Computed values

| crystal | symmetry | functional | result |
|---|---|---|---|
| In4Co2Mn | P4/mmm | r2SCAN | unit cell volume 127.4 Å³; number of formula units Z 1 |
| B1 ScP | - | r2SCAN+rVV10 | unit cell volume (Z = 4) 149.3 Å³ |
| CdCaAsH | P63mc | optB88-vdW | unit cell volume (8 atoms) 165.4 Å³ |
| HfAg2MgSe4 | I-4 | HSE12s | unit cell volume (Z = 2) 442.8 Å³ |